## FeAsSe (P213)
r²SCAN results
cell volume (12 atoms): 200.8 Å³

## Heusler Rh2CuSn (Fm-3m)
r2SCAN+rVV10 results
unit cell volume (Z = 4): 231.0 Å³
volume per atom: 14.44 Å³

## LiMgFeCr$_2$NbO$_8$ (C2/m)
r²SCAN results
unit cell volume (Z = 4): 605.4 Å³

## CrNi$_3$S$_4$ (P$\bar{4}$3m)
r2SCAN+rVV10 results
volume of the unit cell (8 atoms): 135.8 Å³

## CaZn$_7$O$_8$ (P3m1)
rigid-ion Morse (force field) results
unit cell volume (16 atoms): 197.2 Å³

## MgIn$_2$SiN$_4$ (Pna2$_1$)
r²SCAN results
volume of the unit cell: 413.4 Å³
number of formula units Z: 4
volume per atom: 12.92 Å³

## Ta$_3$Y$_2$S$_6$ (R32)
PET-MAD-S 1.6 (machine-learned potential) results
unit-cell volume (hexagonal axes): 627.0 Å³
number of atoms in the cell: 33
volume per atom: 19.00 Å³

## ScNi$_4$P$_3$ (P4/mmm)
r²SCAN results
unit cell volume: 99.60 Å³
number of formula units Z: 1

## Re$_3$S$_3$Se$_2$Te (P3m1)
rVV10 results
unit-cell volume: 185.2 Å³
number of atoms in the cell: 9

## KNaNbOF$_5$ (P4/nmm)
r2SCAN+rVV10 results
volume of the conventional unit cell: 292.3 Å³
number of atoms in the cell: 18

## SrFeN2 (P21/c)
PET-OMat-S (machine-learned potential) results
conventional cell volume: 232.0 Å³
number of atoms in the cell: 16

## HfZrSnS$_6$ (P312)
rVV10 results
volume of the conventional unit cell (9 atoms): 210.6 Å³